r2SCAN predicts that Te5Se (C2/c, no. 15) has a bulk modulus K of 11 GPa.
r2SCAN gives ZrIr2Si (Cmcm, no. 63) a bulk modulus K of 247 GPa.
r2SCAN predicts that TiSi (Cmcm) has a bulk modulus K of 155 GPa.
r2SCAN gives WMoRh (I4mm) a bulk modulus K of 296 GPa.
r2SCAN gives Ca2Ag3Ga (Cm) a bulk modulus K of 56 GPa.
r2SCAN gives SnZrLa (I4/mmm, no. 139) a bulk modulus K of 66 GPa.
r2SCAN predicts that U3BaK4O12 (Im-3m, no. 229) has a bulk modulus K of 100 GPa.
r²SCAN+U gives LiNbO3-type manganese metastannate a bulk modulus K of 180 GPa. Measurements on MnSnO3 (perovskite, Pnma) find a bulk modulus of 196 GPa (powder, isothermal, high-pressure phase, extrapolated to zero pressure, K' assumed 4, diamond anvil cell XRD).